Formula & Space group & Case & Functional & Result \\
\hline
CaPd6Au5 intermetallic & Immm, #71 & - & r2SCAN & density of electronic states at εF 0.31 per eV per atom \\
strontium manganese hafnium selenide Sr2MnHfSe5 & Cmc2_1, #36 & T/K = 600 & r²SCAN+rVV10 & κph ∥ a 0.97 W m-1 K-1; lattice thermal conductivity along the b axis 0.50 W m-1 K-1; lattice thermal conductivity along the c axis 0.43 W m-1 K-1 \\